compound, symmetry, theory, volume of the conventional unit cell (Z = 1) [Å³]
Li3Hg2In3Se6S2, "P1, No. 1", HISS, 411.5